DFT results

Lu₂H₃Br₂ (R-3m, rhombohedral)
functional: r²SCAN+rVV10, from the optical spectrum
Drude plasma frequency: 2.92 eV

Y₄CI₅ (C2/m, monoclinic), wavelength: 633, thickness: 10
functional: r²SCAN+rVV10, from the optical spectrum
Drude plasma frequency: 1.66 eV

Pb3Zn17S17 (P3m1)
functional: r²SCAN, from the optical spectrum
Drude plasma frequency: 2.01 eV

Li3Ge (Fm-3m), wavelength: 633, thickness: 10
functional: PBEsol, from the optical spectrum
Drude plasma frequency: 5.96 eV